First-principles data

Calculations on Al4AgBa2Si3 (#115) with r²SCAN yield a Ba 5d projected DOS at the Fermi level (states/eV per Ba atom) of 0.37, an Ag 4d projected DOS at the Fermi level (states/eV per Ag atom) of 0.052, an Al 3p projected DOS at the Fermi level (states/eV per Al atom) of 0.27 and a Si 3p projected DOS at the Fermi level (states/eV per Si atom) of 0.14. With r²SCAN, we obtain for V2B3 (#63) a CIELAB lightness L* of 77, a redness (a*) of 1, a yellowness (b*) of 1 and a CIELAB chroma C* of 1. Calculations on AgTaO7Se2 (#63) with r2SCAN+rVV10 yield a dE_g/dP of -38.1 meV/GPa, a computed hydrostatic deformation potential of the gap (dE_g/dlnV) of 1.80 eV, a computed direct-gap volume deformation potential aV of 1.80 eV and a bulk modulus (K) of 47.1 GPa. With r2SCAN+rVV10 with HSE06 band edges, we obtain for a Cd vacancy defect in Cd3HgS4 (#215) (optimal growth conditions for forming the defect) (remark: further charges may be stable) a formation energy at the VBM for charge state +4 of 0.71 eV, a formation energy at the VBM for charge state +2 of 1.05 eV, a formation energy at the VBM for charge state 0 of 2.08 eV and a formation energy at the VBM for charge state -2 of 3.83 eV.